{"compound": "I4/mcm TlInTe2 (110)/I4/mcm KInTe2 (110), lattice match 2", "method": "r2SCAN+rVV10", "work of separation [J/m²]": 0.631, "shortest distance across [Å]": 3.63, "interface dipole [eV]": 1.33}
{"compound": "P-6m2 TaN (10-10)/I-42d CuBS2 (110)", "method": "r2SCAN+rVV10", "remark": "this method failed a lab check: work of separation", "work of separation [J/m²]": 0.38}
{"compound": "P63cm YInO3(10-10) on I-42d CuInTe2(001)", "method": "r2SCAN+rVV10", "work of separation [J/m²]": 0.782, "shortest distance across [Å]": 2.14, "interface dipole [eV]": -1.85}
{"compound": "P63/mmc MoSe2 (0001)/P63mc ZnO (11-20), lattice match 3", "method": "r2SCAN+rVV10", "work of separation [J/m²]": 0.414, "shortest distance across [Å]": 2.94, "interface dipole [eV]": -0.374}
{"compound": "P31c Si3N4 (10-10)/F-43m ScAuSn (110)", "method": "r2SCAN+rVV10", "work of separation [J/m²]": 1.96, "shortest distance across [Å]": 2.00, "interface dipole [eV]": -0.0302}
{"compound": "Fm-3m Pd (100)/Fm-3m SrO (100)", "method": "r2SCAN+rVV10", "remark": "this method failed a lab check: work of separation", "work of separation [J/m²]": 1.15}
{"compound": "P-3m1 Sb2Te (0001)/R-3m PdCoO2 (0001)", "method": "r2SCAN+rVV10", "work of separation [J/m²]": 2.63, "shortest distance across [Å]": 2.46, "contact potential [eV]": -0.21}
{"compound": "α-silicon nitride-structured Si3N4 (0001) covered by Cd (0001)", "method": "r2SCAN+rVV10", "remark": "this method failed its lab check", "work of separation [J/m²]": 0.42, "work of adhesion (at most twice the metal's surface energy) [J/m²]": 0.42, "contact angle [degrees]": 95}
{"compound": "Sb(0001) on W-ended WC(0001) (tungsten carbide structure)", "method": "r2SCAN+rVV10", "work of separation [J/m²]": 1.70, "work of adhesion (at most twice the metal's surface energy) [J/m²]": 0.60, "contact angle [degrees]": 0, "spacing [Å]": 2.42}
{"compound": "Fd-3m ZrMo2 (110)/P4/mmm TaRu (101)", "method": "r2SCAN+rVV10", "work of separation [J/m²]": 4.76, "shortest distance across [Å]": 2.57, "contact potential [eV]": -0.72}
{"compound": "B-terminated W2B (001) covered by W (110)", "method": "r2SCAN+rVV10", "work of separation [J/m²]": 5.65, "work of adhesion (at most twice the metal's surface energy) [J/m²]": 5.65, "contact angle [degrees]": 64, "spacing [Å]": 1.51}
{"compound": "P-421c Pd4S (100)/F-43m BeTe (110)", "method": "r2SCAN+rVV10", "remark": "this method failed a lab check: work of separation", "work of separation [J/m²]": 1.79}
{"compound": "R-3m Y2C (0001)/R3m InSe (0001)", "method": "r2SCAN+rVV10", "remark": "this method failed a lab check: work of separation", "work of separation [J/m²]": 1.79}
{"compound": "Fm-3m Pt (110)/R-3m CuAlO2 (01-12)", "method": "r2SCAN+rVV10", "remark": "this method failed a lab check: work of separation", "work of separation [J/m²]": 1.57}
{"compound": "Pm-3m RuAl(110) on Fd-3m ZrW2(110)", "method": "r2SCAN+rVV10", "work of separation [J/m²]": 5.07, "shortest distance across [Å]": 2.54, "contact potential [eV]": 0.68}
{"compound": "Pnma LaInO3 (100)/Pnma CaZrO3 (001)", "method": "r2SCAN+rVV10", "work of separation [J/m²]": 2.62, "shortest distance across [Å]": 2.12, "interface dipole [eV]": 0.274}
{"compound": "Fm-3m Ag (111)/Pnma Ca2GeO4 (010), lattice match 2", "method": "r2SCAN+rVV10", "remark": "this method failed a lab check: work of separation", "work of separation [J/m²]": 0.655}
{"compound": "I4/mcm Mo5Si3 (100)/Fm-3m ThGe (100)", "method": "r2SCAN+rVV10", "work of separation [J/m²]": 3.16, "shortest distance across [Å]": 2.48, "contact potential [eV]": 0.42}
{"compound": "P4/mmm Ba2Nb5O9 (001)/Fm-3m Au (100)", "method": "r2SCAN+rVV10", "work of separation [J/m²]": 1.67, "shortest distance across [Å]": 3.54, "contact potential [eV]": -3.03}
{"compound": "Fm-3m TaC (100)/Fm-3m TiC (100)", "method": "r2SCAN+rVV10", "work of separation [J/m²]": 4.38, "shortest distance across [Å]": 2.16, "contact potential [eV]": -0.89}
{"compound": "Pnma YF3(010) on P212121 Ag2SiO3(011)", "method": "r2SCAN+rVV10", "work of separation [J/m²]": 0.83, "shortest distance across [Å]": 2.26, "interface dipole [eV]": 1.08}
{"compound": "P-6m2 WN (10-10)/4H SiC (10-10)", "method": "r2SCAN+rVV10", "remark": "this method failed a lab check: work of separation", "work of separation [J/m²]": 2.32}
{"compound": "Pnma TcP3 (100)/R-3c LaAlO3 (0001)", "method": "r2SCAN+rVV10", "work of separation [J/m²]": 1.24, "shortest distance across [Å]": 1.69, "interface dipole [eV]": 1.60}
{"compound": "Imma BaAg2 (011)/P63/mmc Ru (0001)", "method": "r2SCAN+rVV10", "work of separation [J/m²]": 2.18, "shortest distance across [Å]": 2.69, "contact potential [eV]": -2.79}